Computed values

tetragonal KMnAs in P4/nmm, tetragonal was studied in r2SCAN+rVV10, where its total spin moment equals 0.00 μB per formula unit.